HSE03 predicts that a neutral C interstitial defect in AgSn2 intermetallic in I4/mmm (27-atom cell) has a density of states within about 0.4 eV of the Fermi level of 0.363 states/eV per atom.
GGA-PBEsol predicts that MoWCr2Ni2 intermetallic in Pmma (2 + 2 superlattice) has a density of states within about 0.4 eV of the Fermi level of 1.128 states/eV per atom.
r2SCAN+rVV10 gives Pd on a lattice site (site 1 of 2) in copper (Cu) in C2/m (1 in 27) a density of states within about 0.4 eV of the Fermi level of 0.269 states/eV per atom.
rSCAN gives Ga2Al6P6BiSb in Cm (remark: doubtful: the average over energy may be far from the value at the Fermi level itself, and can even change the other way) a density of states within about 0.4 eV of the Fermi level of 0.077 states/eV per atom.
MS1 gives In5Ga2As2Sb5 in R3m a density of states within about 0.4 eV of the Fermi level of 0.060 states/eV per atom.
GGA-PBEsol predicts that Si2GeSn in Pmm2 has a density of states within about 0.4 eV of the Fermi level of 0.136 states/eV per atom.
OFR2 predicts that Ta2RuPt intermetallic in Cmmm (on the lattice of V2RuPt) has a density of states within about 0.4 eV of the Fermi level of 0.508 states/eV per atom.
r²SCAN predicts that BaSrMg2Co2Ga4 in P4/mmm (2 + 2 superlattice) has a density of states within about 0.4 eV of the Fermi level of 0.534 states/eV per atom.
r²SCAN predicts that N2Te3O in Cc has a density of states within about 0.4 eV of the Fermi level of 0.201 states/eV per atom.
GGA-PBEsol predicts that TiCo2CuAl2 intermetallic in Amm2 has a density of states within about 0.4 eV of the Fermi level of 0.558 states/eV per atom.
GGA-PBEsol predicts that a neutral Pd vacancy defect (next to 4 In and 8 Pd) in Pd5AuIn2 intermetallic in I4/mmm (32-atom cell) (remark: doubtful) has a density of states within about 0.4 eV of the Fermi level of 0.483 states/eV per atom.
HISS gives P substituting for Ge (next to 4 Si) in Sn2Si5C4Ge3 in Cm (16.7% P) a density of states within about 0.4 eV of the Fermi level of 0.099 states/eV per atom.